Computed values

Formula & Symmetry & Theory & Result \\
\hline
TiGeSi & Fdd2 & PBEsol & cell volume 352.1 Å³; number of atoms in the cell 24 \\
cubic TiFe$_2$Zn$_{20}$ & Fd$\bar{3}$m & SevenNet-0 (machine-learned potential) & volume of the unit cell 2668 Å³; number of atoms in the cell 184 \\
tetragonal LaNiBN & P4/nmm & PBEsol & cell volume V (Z = 2) 101.1 Å³ \\
GeZr2O6 & C222 & MACE-MPA-0 (machine-learned potential) & unit-cell volume (18 atoms) 415.2 Å³; volume per atom 23.07 Å³ \\
trigonal Sn$_3$Pb$_9$Si$_4$ & P3m1 & PBEsol & unit cell volume (16 atoms) 539.6 Å³ \\
rhombohedral Ag$_3$Cu$_2$PdSn$_2$ & R3m & PBEsol & unit cell volume (hexagonal axes, 24 atoms) 395.0 Å³; volume per atom 16.46 Å³ \\
tetragonal GeSc$_2$Te$_4$ & I$\bar{4}$ & HSE06 & unit cell volume 528.9 Å³; number of atoms in the cell 14 \\
monoclinic La$_6$Ge$_2$AsTe$_3$ & C2/m & r²SCAN+rVV10 & cell volume V (Z = 2) 772.1 Å³ \\